DFT results

At the r2SCAN level, Zr3Co8Ni [R3m] shows a unit cell volume (hexagonal axes) of 478.4 Å³ and a number of atoms in the cell of 36.
At the r2SCAN level, Zr4TaFe5 [P4/mmm] shows a unit cell volume (Z = 1) of 157.4 Å³ and a volume per atom of 15.74 Å³.
At the r2SCAN level, SrAu12Al6 [R-3m] shows a unit cell volume (hexagonal axes) of 1068 Å³ and a number of atoms in the cell of 57.
At the r2SCAN+D3(BJ) level, Mo5S6Se4 [Cm] shows a unit cell volume of 568.8 Å³ and a number of formula units Z of 2.
According to r2SCAN, Au4SnPbSb4 [C2/m] has a unit cell volume (Z = 2) of 492.6 Å³.
According to SevenNet-l3i5 (machine-learned potential), MgIr2Sn2 [P-3m1] has a unit cell volume of 97.52 Å³, a number of formula units Z of 1 and a volume per atom of 19.50 Å³.
According to PBE, AgGaSeTe [P3m1] has a unit cell volume of 94.18 Å³ and a number of atoms in the cell of 4.
According to MACE-MPA-0 (machine-learned potential), CaMgSe2 [P4/mmm] has a unit cell volume (4 atoms) of 96.08 Å³.
According to MACE-MPA-0 (machine-learned potential), TiMo [Cmme] has a unit cell volume (Z = 4) of 129.2 Å³ and a volume per atom of 16.16 Å³.
According to r2SCAN+U, Sr2NiWO6 [P2_1/c] has a unit cell volume (Z = 2) of 246.0 Å³.
At the r2SCAN level, CuAu3 [Pm-3m] shows a unit cell volume (Z = 1) of 64.48 Å³.
According to PBE, ordered YSc0.5In0.5N2 [R3m] has a unit cell volume (hexagonal axes, 24 atoms) of 325.3 Å³ and a volume per atom of 13.55 Å³.
At the r2SCAN level, Ba3H5I [Cmcm] shows a unit cell volume (Z = 4) of 790.6 Å³.
At the r2SCAN level, RbURuO6 [Imma] shows a unit cell volume (Z = 4) of 594.4 Å³.
At the r2SCAN level, Be4Si4SbAs7 [P1] shows a unit cell volume of 313.8 Å³ and a number of atoms in the cell of 16.
At the SevenNet-0+D3(BJ) (machine-learned potential) level, InAl2As2Bi [Pm] shows a unit cell volume (12 atoms) of 322.0 Å³.